{"formula": "CsLuNiO3", "sg": "Cmcm", "xc": "HSE", "largest absolute integrated magnetization in any Ni atomic sphere [μB]": 1.59}
{"formula": "cobaltous hydroxide", "sg": "C2/m", "xc": "HSE", "largest absolute integrated magnetization in any Co atomic sphere [μB]": 2.65}
{"formula": "Sr3LaMn2Ti2O12", "sg": "R-3m", "xc": "HSE", "largest absolute integrated magnetization in any Mn atomic sphere [μB]": 2.98, "largest absolute integrated magnetization in any O atomic sphere [μB]": 0.12}
{"formula": "Cr3V(PO4)6", "sg": "P1", "xc": "HSE", "largest absolute integrated magnetization in any Cr atomic sphere [μB]": 1.71}
{"formula": "Ce3AgS6", "sg": "Cmc2_1", "xc": "HSE", "largest absolute integrated magnetization in any Ce atomic sphere [μB]": 0.69, "largest absolute integrated magnetization in any S atomic sphere [μB]": 0.13}
{"formula": "Ce3AmV4O16", "sg": "P-4m2", "xc": "HSE", "largest absolute integrated magnetization in any Am atomic sphere [μB]": 5.50, "largest absolute integrated magnetization in any Ce atomic sphere [μB]": 0.94}
{"formula": "NiTaO4", "sg": "P2/c", "xc": "HSE", "largest absolute integrated magnetization in any Ni atomic sphere [μB]": 0.93}
{"formula": "CsMnCr2O8", "sg": "P-1", "xc": "HSE", "largest absolute integrated magnetization in any Mn atomic sphere [μB]": 3.27}
{"formula": "MnV2O6", "sg": "C2/m", "xc": "HSE", "largest absolute integrated magnetization in any Mn atomic sphere [μB]": 4.13, "largest absolute integrated magnetization in any V atomic sphere [μB]": 0.11}
{"formula": "AgV2(PO4)3", "sg": "R-3c", "xc": "HSE", "largest absolute integrated magnetization in any V atomic sphere [μB]": 0.81}
{"formula": "Tl4MoF7", "sg": "C2/m", "xc": "HSE", "largest absolute integrated magnetization in any Mo atomic sphere [μB]": 1.72}
{"formula": "InVI4", "sg": "C2/m", "xc": "HSE", "largest absolute integrated magnetization in any V atomic sphere [μB]": 2.64, "largest absolute integrated magnetization in any In atomic sphere [μB]": 0.26, "largest absolute integrated magnetization in any I atomic sphere [μB]": 0.11}